DFT results

We ran DFT (r2SCAN) on SnPoF₆ [Fm3̄m] and found that its density is 3.97 g/cm³ and its cohesive energy is 3.62 eV/atom.